Simulation summary

| Crystal | Space group | System | experiment | Method | Result |
|---|---|---|---|---|---|
| rhombohedral palladium(III) oxide (Pd2O3) | R3̄c | double counting: following, kelvin: 600 | - | PBEsol+DMFT at 600 K | percentage of magnetic-ion-derived states at the poorer edge of the DMFT gap Eg, reported as 0 if Eg is zero or set by a wide band 0.0 %; electronic heat capacity coefficient by DMFT 13.0 mJ/(mol K²) |
| rock-salt cesium fluoride (CsF) | Fm3̄m | - | linear thermal expansion coefficient 31.7 10⁻⁶/K (B1, 303 to 348 K), Grüneisen parameter 1.49 (expansion), heat capacity 50.66 J/(mol K) (B1, 298 K), standard entropy 88.3 J/(mol K) (B1, 298.15 K) | LDA | coefficient of linear expansion at 300 K averaged over the three principal axes 24.93 ppm/°C; Grüneisen coefficient at a temperature of 300 K 1.551; CP(T = 300 K) 50.04 J/(mol K); entropy at 298.15 K 88.72 J/(mol K) |
| tetragonal ClF₄Pb₂Rb | P4/mmm | - | - | PBEsol, harmonic, at constant volume | harmonic lattice specific heat at 298 K computed with the PBEsol functional 188.0 J/(mol K) |
| tetragonal NbZr | P4/nmm | - | - | PET-OMAD, quasi-harmonic to first order, at constant pressure (on a structure that the potential relaxed and DFT didn't) | Cp at 300 K (MLIP) 49.0 J/(mol K) |
| CuPt-ordered As₂GaIn | R3m | - | - | PET-OMAD-S (machine-learned potential) | entropy at 298.15 K 146.92 J/(mol K) |
| cubic Br₄K₃Rb | Pm3̄m | - | - | PET-OMAD-S (machine-learned potential) | coefficient of linear expansion at 300 K averaged over the three principal axes 41.11 ppm/°C; Grüneisen coefficient at a temperature of 300 K 1.623; CP(T = 300 K) 208.64 J/(mol K); entropy at 298.15 K 404.80 J/(mol K) |
| hexagonal vanadium diboride (VB2) | - | - | standard entropy 7.2 cal/(mol K) (298 K) | PBEsol | entropy at 298.15 K 30.72 J/(mol K) |
| rhombohedral AsGaPTl | R3m | - | - | PET-OMAD-S (machine-learned potential) | wavenumber of the lowest-lying optical phonon at the Brillouin zone centre (negative if imaginary) 41.45 cm^-1; coefficient of linear expansion at 300 K averaged over the three principal axes 6.604 ppm/°C; basal-plane linear expansion coefficient α⊥ at 300 K 2.203 ppm/°C; αc at 300 K 15.41 ppm/°C; Grüneisen coefficient at a temperature of 300 K 0.746; CP(T = 300 K) 93.16 J/(mol K) |
| Cu3BeI5 | P1 | - | - | a learned potential, harmonic, at constant volume, on a structure that the potential relaxed and DFT didn't | MLIP harmonic CV(298 K) 212.4 J/(mol K) |
| orthorhombic Au₃Hf | Pmmn | element: Au | - | PBEsol, harmonic, at constant volume | harmonic lattice specific heat at 298 K computed with the PBEsol functional 97.6 J/(mol K) |
| hexagonal yttrium platinum antimonide (YPtSb) | P6₃mc | element: Sb | - | PBEsol, harmonic | edge ratio ν_high/ν_low of the lowest-frequency vibrational band gap calculated with PBEsol (1 if no gap opens) 1; harmonic ZPVE at the GGA-PBEsol level 23.0 meV per atom; vibrational entropy at 298 K (PBEsol) 121.8 J/(mol K); Sb-projected mean phonon frequency from PBEsol 139 cm^-1; antimony mean force constant ⟨F⟩ calculated with PBEsol 152 N/m; 1D u_rms (Sb, 0 K, PBEsol) 0.034 angstrom |
| rhombohedral Ni₃Pb₂S₂ | R3̄m | - | - | PET-OMAD-S (machine-learned potential) | wavenumber of the lowest-lying optical phonon at the Brillouin zone centre (negative if imaginary) 46.21 cm^-1; coefficient of linear expansion at 300 K averaged over the three principal axes 18.65 ppm/°C; basal-plane linear expansion coefficient α⊥ at 300 K -0.482 ppm/°C; αc at 300 K 56.91 ppm/°C; Grüneisen coefficient at a temperature of 300 K 1.639; CP(T = 300 K) 167.79 J/(mol K) |
| tetragonal BaMg₂P₂ | I4/mmm | element: Ba | - | PET-MAD, harmonic (on a structure that the potential relaxed and DFT didn't) | upper-to-lower edge frequency ratio of the lowest phonon band gap (machine-learning potential, 1 if no gap) 1; ZPE (MLIP) 38.7 meV per atom; vibrational entropy at 298 K by a learned potential 153.5 J/(mol K); MLIP harmonic CV(298 K) 113.0 J/(mol K); Ba-projected average phonon frequency ⟨ω⟩ (ML potential) 61 cm^-1; rms displacement of Ba along one axis at 298 K from a machine-learned potential 0.139 angstrom |
| cubic Ca₂InLi | Fm3̄m | - | - | r2SCAN, harmonic | edge wavenumber ratio ν_high/ν_low for the first gap in the r2SCAN lattice vibration spectrum (1 in the absence of a gap) 1.09; zero-point vibrational energy (ZPVE) from the r2SCAN meta-GGA 26.7 meV per atom; phonon entropy at 298 K calculated with r2SCAN 151.2 J/(mol K) |
| CuPt-type GaInP₂ | - | - | - | PET-OMAD-S (machine-learned potential) | wavenumber of the lowest-lying optical phonon at the Brillouin zone centre (negative if imaginary) 56.72 cm^-1; coefficient of linear expansion at 300 K averaged over the three principal axes 4.705 ppm/°C; basal-plane linear expansion coefficient α⊥ at 300 K 3.358 ppm/°C; αc at 300 K 7.398 ppm/°C; Grüneisen coefficient at a temperature of 300 K 0.606; CP(T = 300 K) 89.68 J/(mol K) |
| 3R-calcium disilicide (CaSi2) | - | - | - | PBEsol | wavenumber of the lowest-lying optical phonon at the Brillouin zone centre (negative if imaginary) 169.9 cm^-1; coefficient of linear expansion at 300 K averaged over the three principal axes 9.127 ppm/°C; basal-plane linear expansion coefficient α⊥ at 300 K 7.033 ppm/°C; αc at 300 K 13.31 ppm/°C; Grüneisen coefficient at a temperature of 300 K 1.065; CP(T = 300 K) 67.05 J/(mol K) |
| rhombohedral AgHf₄N₃ | R3̄m | - | - | PBEsol, quasi-harmonic to first order, at constant pressure | molar heat capacity Cp at 300 K using the PBEsol functional 169.6 J/(mol K) |
| SiGe3O8 | Immm | - | - | PET-OMAD-S (machine-learned potential) | coefficient of linear expansion at 300 K averaged over the three principal axes 5.643 ppm/°C; Grüneisen coefficient at a temperature of 300 K 1.265; CP(T = 300 K) 201.4 J/(mol K); entropy at 298.15 K 153.6 J/(mol K) |
| chalcopyrite AgAlS2 | I-42d | - | - | PET-OMAD-S (machine-learned potential) | wavenumber of the lowest-lying optical phonon at the Brillouin zone centre (negative if imaginary) 34.91 cm^-1; coefficient of linear expansion at 300 K averaged over the three principal axes 4.063 ppm/°C; Grüneisen coefficient at a temperature of 300 K 0.492; CP(T = 300 K) 88.16 J/(mol K); entropy at 298.15 K 126.28 J/(mol K) |
| rhombohedral NaRhS₂ | R3̄m | - | - | PBEsol, quasi-harmonic to first order, at constant pressure, with the electrons' part, if any | molar heat capacity Cp at 300 K using the PBEsol functional 91.2 J/(mol K) |
| rhombohedral BaHg | R3̄m | - | - | PET-OMAD-S (machine-learned potential) | coefficient of linear expansion at 300 K averaged over the three principal axes 23.83 ppm/°C; Grüneisen coefficient at a temperature of 300 K 1.595; CP(T = 300 K) 51.26 J/(mol K); entropy at 298.15 K 119.04 J/(mol K) |
| cubic yttrium dialuminide (YAl2) | Fd3̄m | - | - | PBEsol | wavenumber of the lowest-lying optical phonon at the Brillouin zone centre (negative if imaginary) 159.1 cm^-1; coefficient of linear expansion at 300 K averaged over the three principal axes 11.29 ppm/°C; Grüneisen coefficient at a temperature of 300 K 1.470; CP(T = 300 K) 70.68 J/(mol K); entropy at 298.15 K 84.33 J/(mol K) |
| ThCr2Si2-type Co₂ScSi₂ | - | - | - | PBEsol | coefficient of linear expansion at 300 K averaged over the three principal axes 7.855 ppm/°C; Grüneisen coefficient at a temperature of 300 K 1.501; CP(T = 300 K) 108.70 J/(mol K); entropy at 298.15 K 109.60 J/(mol K) |
| cubic Cd₄S₃Te | P4̄3m | - | - | PET-OMAD-S (machine-learned potential) | coefficient of linear expansion at 300 K averaged over the three principal axes 4.562 ppm/°C; Grüneisen coefficient at a temperature of 300 K 0.506; CP(T = 300 K) 188.64 J/(mol K); entropy at 298.15 K 313.12 J/(mol K) |